formula & space group & method & result \\
\hline
CoRuP2 & Pmn21 & r2SCAN & unit-cell volume (Z = 2) 99.76 Å³ \\
Fe$_{2}$SSe & P4mm, #99 & rev-vdW-DF2 & unit-cell volume 67.98 Å³; number of formula units Z 1; volume per atom 17.00 Å³ \\
Al$_{2}$NiPtCo$_{2}$ & P4mm, #99 & PET-OMat-S (machine-learned potential) & unit-cell volume (6 atoms) 73.53 Å³; volume per atom 12.25 Å³ \\
Ag$_{3}$IrSr$_{4}$ & R$\bar{3}$m, #166 & HSE06 & unit-cell volume (hexagonal axes, Z = 3) 684.3 Å³; volume per atom 28.51 Å³ \\
Mn$_{2}$ScSi$_{2}$ & Pbcm, #57 & r2SCAN & unit-cell volume 287.0 Å³; number of atoms in the cell 20; volume per atom 14.35 Å³ \\
nickeline (nickel arsenide) & - & PET-OMat-S (machine-learned potential) & unit-cell volume 57.48 Å³; number of formula units Z 2 \\
MnRu3Si4 & P21 & r2SCAN & unit-cell volume 206.1 Å³; number of atoms in the cell 16 \\
SnGe2Si3C6 & P-62m & LDA & unit-cell volume 178.9 Å³; number of atoms in the cell 12 \\
Hf2NbZr3Zn6 & Cmm2 & PBEsol & unit-cell volume 412.4 Å³; number of formula units Z 2 \\
InAu$_{6}$Cu$_{2}$ & Immm, #71 & r2SCAN & unit-cell volume 300.6 Å³; number of formula units Z 2 \\
Ta3GaC2 & P63/mmc & r2SCANh & unit-cell volume (12 atoms) 156.6 Å³ \\
V5Pd & Cmmm & PBEsol & unit-cell volume (12 atoms) 157.8 Å³ \\
IrAgTl$_{2}$Cl$_{6}$ & P$\bar{3}$m1, #164 & r2SCAN & unit-cell volume 280.0 Å³; number of formula units Z 1; volume per atom 28.00 Å³ \\
WTiMo2O8 & Cm & PET-OMat-S (machine-learned potential) & unit-cell volume 331.9 Å³; number of formula units Z 2; volume per atom 13.83 Å³ \\
HfWV2C4 & C2/m & r2SCAN & unit-cell volume (16 atoms) 162.4 Å³ \\
B2 RhHo & - & B3LYP & unit-cell volume 40.28 Å³; number of atoms in the cell 2; volume per atom 20.14 Å³ \\